the study of a defect (r2SCAN, along one configuration coordinate) gives V on Bi's site in Bi2MoO6 (Aea2) a width of the defect's emission band at half its height, at 300 K of 0.69 eV and a defect's Huang-Rhys factor of 21.2.